Simulation summary

At the r2SCAN meta-GGA level, RhNi2P (space group #63) shows an average volume per atom of 11.5 Å³ per atom.
At the r2SCAN+rVV10 level, UY2K3Se6 (space group #12) shows a ⟨q_Bader⟩(K) of 0.80 e, a ⟨q_Bader⟩(Y) of 1.97 e, a ⟨q_Bader⟩(U) of 1.85 e and a ⟨q_Bader⟩(Se) of -1.36 e.
At the r2SCAN+rVV10 level, HfO2-Al2O3-Y2O3-Ta2O5 glass (molar ratio 49.6:22.6:18:9.8) (remark: a learned potential made the glass) shows a harmonic c_V at 100 K of 0.142 J/(g K), a harmonic c_V at 150 K of 0.219 J/(g K), a harmonic c_V at 200 K of 0.280 J/(g K), a harmonic c_V at 250 K of 0.328 J/(g K), a harmonic c_V at 300 K of 0.363 J/(g K) and a harmonic c_V at 400 K of 0.409 J/(g K).
According to r2SCAN+rVV10, W (110) deposited on TiAl-terminated Ti3AlN (001) has a W_sep of 4.19 J/m², a work of adhesion W_ad (at most 2γ_metal) of 4.19 J/m², an angle of contact of 86 deg and an interface spacing of 2.24 Å.
At the vdW-DF3-opt1 level, NiRuSc2 (space group #225) shows a density of states N(E) averaged over approximately E_F ± 0.2 eV of 0.437 states/eV per atom and a Fermi-surface average of v_F of 4.343 10⁵ m/s.
According to DFT (PBEsol), Ni5Pt (space group #123) has a lowest zone-center optical phonon frequency (negative if imaginary) of 90.34 cm-1.
According to r2SCAN meta-GGA, Zn2Pt4Rh3 (space group #12) has a nearest-neighbour Rh–Zn distance of 2.68 Å and a nearest-neighbour Rh–Pt distance of 2.71 Å.
At the PET-MAD-S 1.6 (machine-learned potential) level, GaAgV (space group #129) shows a bulk modulus B of 113 GPa.
At the r2SCAN+U+rVV10 level, LiTlMoBr6 (space group P-3) shows an energy offset ΔE to the next same-spin valence band of 0.16 eV.
At the r2SCAN+rVV10 level, LaCs3Br6 (100) (space group #15) (outermost layer 1.5 Cs (out of 2 Cs), subsurface 2 Br and, on the other side, outermost layer 0.5 Cs (out of 2 Cs), subsurface 3 Br, Cs, La, Cs, 3 Br, 2 Cs and 2 Br) shows a mean E_surf of 0.24 J/m² and a mean tensile surface stress averaged over in-plane directions of 0.0 N/m.
At the r2SCAN meta-GGA level, In6ScY5 (space group #71) shows a ⟨q_Bader⟩(Y) of 1.39 e, a ⟨q_Bader⟩(Sc) of 1.34 e and a ⟨q_Bader⟩(In) of -1.38 e.
At the r2SCAN meta-GGA level, Ga4AuY5 (space group #123) shows a bulk modulus B of 74 GPa.
According to HSE06 hybrid DFT, PtRuO4 (space group #65) (+1.2% (001) biaxial strain) (remark: doubtful: the run may have ended in a false, metastable or unconverged electronic or spin state) has a density of states N(E) averaged over approximately E_F ± 0.2 eV of 0.213 states/eV per atom.
According to r2SCAN+SOC, electrons in Nb2NiSe2S4 (space group C2/m) (remark: The undoped crystal's own electrons and holes change the coefficient by 10 μV/K or more up to 10²¹ per cm³ at 300 K, up to 10²¹ at 600 K and up to 10²¹ at 900 K, and the second set's often at heavier doping and lower temperature too. Those values hang on the overlap, and on giving electrons and holes the same relaxation time. r2SCAN can close a real gap. HSE06 gives these bands no gap) has a thermopower at 300 K for a doping level of 1e+18 cm⁻³ of -5 uV/K and a thermopower at 300 K for a doping level of 1e+20 cm⁻³ of -3 uV/K.
At the r2SCAN meta-GGA level, amorphous Zr73N27 (remark: a learned potential made the glass) shows a volumetric mass density of 6.407 g cm⁻³, an average number of nearest neighbors per atom of 10.807, a mean bond length of 2.943 Å and a ΔE_f of -0.843 eV atom⁻¹.
According to HSE06+SOC, holes in BeCd3S4 (space group #121) has a thermopower at 900 K for a doping level of 1e+18 cm⁻³ of 758 uV/K, a thermopower at 900 K for a doping level of 1e+19 cm⁻³ of 560 uV/K, a thermopower at 900 K for a doping level of 1e+20 cm⁻³ of 364 uV/K and a thermopower at 900 K for a doping level of 1e+21 cm⁻³ of 183 uV/K.